We ran r2SCAN on MnPd$_2$Zn (space group Pmmm) and found that its elastic constant (C44) is 83.4 GPa, its elastic constant (C55) is 52.7 GPa and its elastic constant (C66) is 91.5 GPa.
We ran r2SCAN on La$_4$RuCd (space group F$\bar{4}$3m) and found that its elastic constant (C11) is 69.3 GPa, its elastic constant (C12) is 39.3 GPa and its elastic constant (C44) is 15.4 GPa.
We ran r2SCAN on BaZnB$_2$O$_5$ (space group C2) and found that its elastic constant (C44) is 13.5 GPa, its elastic constant (C55) is 28.6 GPa, its elastic constant (C66) is 32.8 GPa, its elastic constant (C15) is -23.5 GPa, its elastic constant (C25) is 1.5 GPa and its elastic constant (C35) is 1.0 GPa.
When CaPtIn$_5$ (space group P4/mmm) is calculated with r2SCAN, the elastic constant (C11) is 115 GPa, the elastic constant (C12) is 32.1 GPa, the elastic constant (C13) is 42.0 GPa, the elastic constant (C33) is 95.9 GPa, the elastic constant (C44) is 21.5 GPa and the elastic constant (C66) is 25.8 GPa.